1. KNa2BN2 (I4/mmm), (100) face, KNa2BN2 termination above KNa2BN2, from the bulk band edges: HSE06 hybrid DFT CBM depth below vacuum -0.28 eV